- CaAu₂Al (Pnma, #62): r2SCAN Bader partial charge averaged over Ca sites 1.44 e, Bader partial charge averaged over Au sites -1.56 e, Bader partial charge averaged over Al sites 1.67 e
- ordered Co₃Ge₀.₅Si₀.₅ (P4/mmm, #123): r2SCAN Bader partial charge averaged over Co sites -0.03 e, Bader partial charge averaged over Ge sites 0.00 e, Bader partial charge averaged over Si sites 0.19 e